| Compound | Space group | Functional | Remark | Result |
|---|---|---|---|---|
| ZrPt2Ge3 | Pm | DFT (PBEsol) | - | unit cell volume 113.1 Å³; number of formula units Z 1 |
| tetragonal Nb2NiSi2 | P4/mbm, no. 127 | DFT (PBEsol) | - | conventional cell volume 141.3 Å³; number of formula units Z 2 |
| eta-AuSn4 | Ccce, no. 68 | r2SCAN meta-GGA | - | unit cell volume (20 atoms) 510.2 Å³ |
| monoclinic NbS2Cl2 | C2/m, no. 12 | optB86b-vdW | - | unit cell volume 431.4 Å³; number of formula units Z 4 |
| tetragonal LaNiNb2O7Cl | P4/mmm, no. 123 | DFT (PBEsol) | doubtful | unit-cell volume 171.1 Å³; number of formula units Z 1; volume per atom 14.26 Å³ |
| YTiWIr2 | I-4m2 | r²SCAN+D3(BJ)-ATM | - | volume of the conventional unit cell (Z = 2) 191.7 Å³ |
| orthorhombic In2GaP3 | Imm2, no. 44 | DFT-LDA | - | volume of the conventional unit cell (Z = 2) 276.7 Å³ |
| rhombohedral Eu2InAl3 | R-3m, no. 166 | DFT (PBEsol) | - | volume of the conventional unit cell (hexagonal axes) 398.9 Å³; number of atoms in the cell 18 |
| hexagonal TiNbS4 | P-6m2, no. 187 | PBE+D3(BJ) | - | unit-cell volume (Z = 1) 110.7 Å³ |
| monoclinic La3SmCr4O12 | Pm, no. 6 | r²SCAN+U | - | volume of the conventional unit cell 233.8 Å³; number of atoms in the cell 20; volume per atom 11.69 Å³ |
| monoclinic C6H8Cl2N2Ni | P2/c, no. 13 | r²SCAN+rVV10 | - | cell volume V 406.9 Å³; number of atoms in the cell 38; volume per atom 10.71 Å³ |
| monoclinic Sc3Au2Si4 | C2/m, no. 12 | r2SCAN meta-GGA | - | unit cell volume (18 atoms) 313.9 Å³; volume per atom 17.44 Å³ |
| cubic SrPb3 | Pm-3m, no. 221 | r²SCAN+rVV10 | - | conventional cell volume (4 atoms) 122.4 Å³; volume per atom 30.61 Å³ |
| CuAu-type copper indium diselenide | - | PET-MAD-S 1.6 (machine-learned potential) | - | unit cell volume (Z = 1) 98.31 Å³ |
| tetragonal CaMn4Al8 | I4/mmm, no. 139 | r2SCAN meta-GGA | - | unit cell volume (26 atoms) 409.5 Å³ |
| orthorhombic TiNbAl4 | Amm2, no. 38 | DFT (PBEsol) | - | cell volume 189.0 Å³; number of formula units Z 2 |